1. TiNi₂Cu (Pmmn): r²SCAN plasma frequency 4.2 eV, root mean square electron velocity on the Fermi surface 0.41 ×10⁶ m/s, logarithmic moment ω_ln of the Eliashberg function 21 meV, α²F(ω)/ω-weighted RMS phonon energy 24 meV, λ⟨(ħω)²⟩ 130 meV², energy below which phonons contribute 50% of the EPC constant λ 22 meV
2. Ba₉In₄H (I4/m): r²SCAN enthalpy of formation -0.45 eV per atom
3. LaCoAl5 (P4/mmm): optB88-vdW lowest optical-branch frequency at the BZ center (negative for an imaginary mode) 94.70 cm^-1
4. Y₂Mg₂Cu₁₅ (R-3m): r²SCAN 400–700 nm absorption cross section per volume of a sphere in water in the small-particle limit 24 μm²/μm³, 700–1350 nm absorption cross section per volume of a sphere in water in the small-particle limit 2.5 μm²/μm³
5. amorphous Sb35Ge7S50Se8: r2SCAN+rVV10 (remark: a learned potential made the glass) mass density ρ_m 4.06 g/cm³
6. anatase (TiO₂), complex of a H interstitial defect and a Mg substitutional on Ti: r²SCAN (remark: the host may rearrange around Mg_Ti–H_i(+2); the host may rearrange around Mg_Ti(+1)) E_bind for Mg_Ti (q = +1) + Hᵢ (q = +1) -> (Mg_Ti-Hᵢ) (q = +2) (energy cost of separating the pair) 0.17 eV
7. rhombohedral Ni₃C, Pd substitutional on Ni, 1/24 substitution: PBEsol DOS within ~0.4 eV of E_F 0.613 states/eV per atom
8. Li₂Ti₆O₁₃ (C2/m), Er substitutional on Li: r2SCAN with HSE06 band edges (remark: further charges may be stable) PL band width W(300 K) for hole capture by the +1 state 0.61 eV
9. In₆S₇ (P2₁/m), p-type carriers: r2SCAN + spin-orbit coupling (remark: The undoped crystal's own electrons and holes change the coefficient by 10 μV/K or more up to 10¹⁸ per cm³ at 600 K and up to 10¹⁹ at 900 K, and the second set's often at heavier doping and lower temperature too. Those values, of which some even have their sign reversed, hang on the gap, and on giving electrons and holes the same relaxation time. r2SCAN usually makes a gap too narrow. HSE06 gives these bands a gap of 0.81 eV) S (600 K, doping 1e+18 cm⁻³) 364 uV/K, S (600 K, doping 1e+19 cm⁻³) 302 uV/K, S (600 K, doping 1e+20 cm⁻³) 127 uV/K
10. ScPdCu (Cmcm): r²SCAN elastic constant C44 32.8 GPa, elastic constant C55 55.3 GPa, elastic constant C66 36.3 GPa
11. α-Cu(NO₃)₂: r²SCAN average Cu vibrational frequency ω_av 191 cm^-1, average N vibrational frequency ω_av 930 cm^-1, average O vibrational frequency ω_av 495 cm^-1
12. CaGa2Se2S2 (Cccm): HSE06 theoretical minimum direct band gap 3.44 eV, theoretical band gap in the presence of spin-orbit coupling 3.14 eV